{"compound": "ZrTi2Co", "space_group": "Cmcm", "method": "r²SCAN", "stiffness coefficient c44 [GPa]": 15.6, "stiffness coefficient c55 [GPa]": 49.9, "stiffness coefficient c66 [GPa]": 70.4}
{"compound": "NiNd2O4", "space_group": "P42/ncm", "method": "r2SCAN+U and HSE06", "highest longitudinal-optic (LO) polar mode frequency [1/cm]": 696}
{"compound": "stannite-type ZnCu2SiTe4", "experimental value": "band gap = 1.47 eV (tetragonal)", "method": "SCAN+rVV10", "theoretical E_gap [eV]": 0.43}
{"compound": "Li4GeO4", "space_group": "Cmcm", "system": "F replacing O (FO), crystallographic site 8f, atomic coordinates (0, 0.2, 0.51)", "method": "r2SCAN with HSE06 band edges", "ZPL position for hole capture by a center of charge 0 [eV]": 4.29, "structural relaxation energy after a defect of charge 0 captures a hole [eV]": 2.07, "⟨ħω⟩ (h⁺ capture, initial q = 0) [meV]": 57, "lower limit on the Huang–Rhys factor for hole capture by a center of charge 0": 36.4, "classical barrier height Eb for nonradiative h⁺ capture at q = 0 [eV]": 0.60, "emission peak energy for radiative hole capture in charge state 0 [eV]": 2.22}